At the r2SCAN+rVV10 level, Al7As3S6 (F222) shows a conventional cell volume (Z = 4) of 1393 Å³.